First-principles data

zircon-type hafnium silicate, V_O–N_O | HSE06 (remark: the host may rearrange around N_O–v_O(+7); N_O–v_O(+7) may not be converged; shallow levels aren't counted) | max. stable charge state 7 e
SrRh4P3 (strontium rhodium phosphide) (No. 123) | r2SCAN | a-axis length 3.919 angstrom | length of lattice vector c 8.668 angstrom
SrPt2Cd4 intermetallic (No. 136) | r2SCAN | number of electrons in occupied 5d states per Pt atom 9.5 | centre of gravity of the occupied Pt 5d states with respect to the Fermi energy -2.77 eV | number of electrons in occupied 4d states per Cd atom 10 | centre of gravity of the occupied Cd 4d states with respect to the Fermi energy -9.12 eV
Ni2AlGe3 (nickel aluminum germanide) (No. 20) | r2SCAN | stiffness coefficient c11 255 GPa | stiffness coefficient c12 74.1 GPa | stiffness coefficient c13 83.5 GPa | stiffness coefficient c22 229 GPa | stiffness coefficient c23 74.6 GPa | stiffness coefficient c33 256 GPa
CrCoAlB2 (chromium cobalt aluminum boride) (No. 38) | r2SCAN | d ln M/d ln V 6.33 | bulk modulus of elasticity 196 GPa
CaTe (P63/mmc), at 1.5 GPa, started as NiAs type | HSE06 | computed lowest direct bandgap 2.824 eV
PtSi3As2 (No. 1), 600 K | r2SCAN | phononic part of the thermal conductivity for heat flow along the crystallographic a axis 11 W/(m·K) | phonon thermal conductivity along b 12 W/(m·K) | c-axis lattice thermal conductivity 11 W/(m·K)
palladium cobaltate delafossite | r2SCAN+rVV10 | cohesion energy 4.90 eV per atom
Zr2CO (P4/mmm) | PBEsol (remark: without LO-TO splitting) | highest phonon wavenumber at q = 0 (without LO–TO splitting) 532 cm⁻¹
GaIn3NP2As (No. 6) | r2SCAN | density 5.336 g/cm3 | mean distance to the closest neighbouring atom 2.289 angstrom | a-axis length 5.549 angstrom | unit-cell parameter b 3.962 angstrom | length of lattice vector c 7.999 angstrom | β angle of the conventional unit cell 90.48 °
HfCu2Te2Se (No. 12) | r2SCAN | electron effective mass along [010] 0.22 m₀ | electron effective mass in a direction tilted 27 degrees from the perpendicular to the ab plane 0.84 m₀ | me* (9° from [10−1]) 2.1 m₀
LaMg2Ni9 intermetallic (No. 166) | r2SCAN | largest local moment 0.45 μ_B | saturation magnetization 0.23 T | absolute spin polarisation at the Fermi level 50 % | E(lowest non-FM order) − E(FM) 12 meV per magnetic atom
CsRb2HgF6 (cesium rubidium mercury fluoride) (No. 14) | r2SCAN | ΔHf -2.3 eV per atom
Hf2ZrPt4Sb4 (I-42m), Sn on Sb's site, site 4e at 0 0 0.27, in the growth that favours it most | r2SCAN with HSE06 band edges | charge-state 0 formation energy (EF at the VB maximum) 0.90 eV | charge-state -1 formation energy (EF at the VB maximum) 0.92 eV
Ti8C3ON3 (No. 166) | r2SCAN | DOS at EF 0.58 per eV per atom
tetragonal HgCdTe2 (100) [zincblende (110)] with an orthorhombic PrScO3 (100) overlayer | r2SCAN+rVV10 | ideal work of separation (W_sep) 0.48 J/m^2 | shortest film–substrate distance 2.20 angstrom | interfacial dipole energy -0.35 eV